First-principles data

| crystal | space group | case | method | remark | result |
|---|---|---|---|---|---|
| monoclinic ordered Sc0.125Al0.875N | Cm | Al interstitial, at the defect's most favorable μ limit | r²SCAN with HSE06 band edges | - | formation energy with Fermi level at valence band top (charge +1) 3.47 eV; formation energy with Fermi level at valence band top (charge 0) 7.81 eV; formation energy with Fermi level at valence band top (charge -2) 17.90 eV; formation energy with Fermi level at valence band top (charge -3) 23.73 eV |
| orpiment (As2S3) | P21/c | Cr on As's site, site 4e at 0.38 0.18 0.01, in the growth that favours it most | r²SCAN+rVV10 with HSE06 band edges | - | formation energy with Fermi level at valence band top (charge -3) 10.07 eV |
| In4AsP3 | Amm2 | N on P's site, site 4d at 0 0.25 0.62, in the growth that favours it most | r²SCAN+rVV10 with HSE06 band edges | - | formation energy with Fermi level at valence band top (charge 0) 1.56 eV; formation energy with Fermi level at valence band top (charge -1) 3.11 eV |
| trigonal Se | P3121 | P on Se's site, in the growth that favours it most | r²SCAN+rVV10 with HSE06 band edges | - | formation energy with Fermi level at valence band top (charge -1) 1.53 eV |
| tetragonal BeCdTe2 | I-42d | vacant Cd site, at the defect's most favorable μ limit | r²SCAN+rVV10 with HSE06 band edges | - | formation energy with Fermi level at valence band top (charge +2) 1.83 eV; formation energy with Fermi level at valence band top (charge -1) 2.02 eV; formation energy with Fermi level at valence band top (charge -2) 2.89 eV |
| orthorhombic MgGeN2 | - | Ge antisite on the N site, 4a site at x = 0.1, y = 0.14, z = 0.41, growth conditions giving the lowest defect formation energy | r²SCAN with HSE06 band edges | further charges may be stable | formation energy with Fermi level at valence band top (charge +2) 2.04 eV; formation energy with Fermi level at valence band top (charge +1) 3.07 eV; formation energy with Fermi level at valence band top (charge 0) 4.60 eV; formation energy with Fermi level at valence band top (charge -1) 7.44 eV |
| trigonal ordered Mg0.125Zn0.875O | P3m1 | Mg interstitial, at the defect's most favorable μ limit | r²SCAN with HSE06 band edges | further charges may be stable | formation energy with Fermi level at valence band top (charge +2) -1.95 eV; formation energy with Fermi level at valence band top (charge +1) 0.69 eV; formation energy with Fermi level at valence band top (charge 0) 3.46 eV |
| cubic ordered Cd0.25Zn0.75Te | P-43m | F substituting for Te, at the defect's most favorable μ limit | r²SCAN+rVV10 with HSE06 band edges | - | formation energy with Fermi level at valence band top (charge +1) 0.81 eV; formation energy with Fermi level at valence band top (charge 0) 2.23 eV; formation energy with Fermi level at valence band top (charge -1) 3.04 eV; formation energy with Fermi level at valence band top (charge -2) 5.49 eV; formation energy with Fermi level at valence band top (charge -3) 7.56 eV |